{"formula": "NiPt", "sg": "Pm-3m", "xc": "EAM (force field)", "volume of the conventional unit cell (2 atoms) [Å³]": 24.63}
{"formula": "Mg4As2S", "sg": "P4/mmm", "xc": "PET-OMat-S (machine-learned potential)", "volume of the conventional unit cell (Z = 1) [Å³]": 155.6, "volume per atom [Å³]": 22.23}